Computed values

Within DFT (r2SCAN), La<sub>2</sub>Cu<sub>3</sub>Si<sub>5</sub> (space group #72) is found to have a La-site V<sub>zz</sub> of 4.14 ×10²¹ V/m², a quadrupole asymmetry parameter for lanthanum of 0.40, a La quadrupolar coupling magnitude of 20.6 MHz and a highest nuclear quadrupole resonance frequency of lanthanum of 4.34 MHz.
Within r2SCAN+U, BaYFe<sub>4</sub>O<sub>7</sub> (space group #5) is found to have a net spin moment of 0.00 μB per atom.
Cd5S2Se3 (space group R3m) was studied in PET-OMAD-S (machine-learned potential), where its minimum optical phonon frequency ω<sub>min</sub> at the Γ point (imaginary modes negative) equals 24.10 cm⁻¹.
Within DFT-PBEsol, Sr<sub>4</sub>CdHgAs<sub>4</sub> (space group #8) (under biaxial strain of -0.5% in the (001) plane) is found to have an E<sub>strained</sub> − E<sub>unstrained</sub> of 0.384 meV per atom and a mean in-plane stress (negative in compression) of -0.443 GPa.
Within DFT (r2SCAN), potassium hexafluoroaurate (space group #166) is found to have a G of 9.7 GPa, a Young's modulus (Y) of 25.4 GPa, a Poisson coefficient of 0.30, a calculated density of 4.81 g/cm3, a hydrostatic bulk modulus of 21.7 GPa and a universal anisotropy factor A<sub>U</sub> of 0.59.
ZrCoBi (space group F-43m) was studied in DFT (r2SCAN), where its powder d<sub>eff</sub> equals 41.5 pm/V, its d<sub>max</sub> for E(2ω) ∥ E(ω) equals 56.7 pm/V, its refraction index equals 4.317 and its nonlinear optical Miller delta δ<sub>M</sub> equals 0.008 pm/V.
A self-trapped hole (STH) in mullite-type Bi<sub>2</sub>Al<sub>4</sub>O<sub>9</sub> was studied in DFT (r2SCAN), where its trapping energy E<sub>trap</sub> equals 0.55 eV, its energy level above the valence band maximum equals 1.73 eV, its lattice distortion energy equals 1.18 eV and its migration barrier equals 0.36 eV.
The (010) facet of Cu<sub>2</sub>I<sub>3</sub> (space group #9) (film thickness 6.1 Å) was studied in BEEF-vdW (remark: doubtful: it includes the strain energy of another functional's geometry), where its surface energy γ equals 0.16 J/m².
Na<sub>2</sub>CeVO<sub>4</sub> (space group #10) was studied in r2SCAN+U, where its mean V spin moment together with the spin it induces in its surroundings equals 3 μB.
Within r2SCAN+rVV10, PbS<sub>4</sub> (space group #92) is found to have a calculated density of 4.34 g/cm3, a decomposition energy (negative if stable) of 74 meV per atom and a cohesion energy of 3.25 eV/atom.
Within DFT (r2SCAN), RhCuAuZn (space group #47) is found to have a minimum copper–gold bond distance d<sub>min</sub> of 2.62 angstrom and a minimum rhodium–zinc bond distance d<sub>min</sub> of 2.62 angstrom.
CsBaBi (space group P4/nmm) was studied in DFT-PBEsol, where its atomic volume equals 52.6 A^3/atom.